m-HfO₂, Sn–Ti complex (Sn_Hf–Ti_Hf); r2SCAN meta-GGA; binding energy of the complex (positive if bound) for (Sn_Hf-Ti_Hf)⁰ from Sn_Hf⁰ + Ti_Hf⁰: 0.04 eV; binding energy of the complex (positive if bound) for (Sn_Hf-Ti_Hf)⁻ from Sn_Hf⁰ + Ti_Hf⁻: 0.06 eV; binding energy of the complex (positive if bound) for (Sn_Hf-Ti_Hf)³⁻ from Sn_Hf²⁻ + Ti_Hf⁻: -0.15 eV
Si, Se–O complex (Se_Si–Oᵢ); HSE06 hybrid DFT; binding energy of the complex (positive if bound) for (Se_Si-Oᵢ)²⁺ from Se_Si²⁺ + Oᵢ⁰: 0.32 eV; binding energy of the complex (positive if bound) for (Se_Si-Oᵢ)⁺ from Se_Si⁺ + Oᵢ⁰: 0.26 eV; binding energy of the complex (positive if bound) for (Se_Si-Oᵢ)⁰ from Se_Si⁰ + Oᵢ⁰: 0.20 eV
HfZrO4 (space group Pc), Si on Hf's site next to a vacancy of Hf, an ordered alloy; r2SCAN meta-GGA (remark: Si_Hf–v_Hf(+1) can rearrange into a lower defect; the host may rearrange around Si_Hf–v_Hf(+1); a lower state of Si_Hf–v_Hf(+1) may be missing; v_Hf(0) can rearrange into a lower defect; the host may rearrange around v_Hf(0); v_Hf can rearrange into a lower defect); binding energy of the complex (positive if bound) for (Si_Hf-Va_Hf)⁺ from Si_Hf⁺ + Va_Hf⁰: 1.40 eV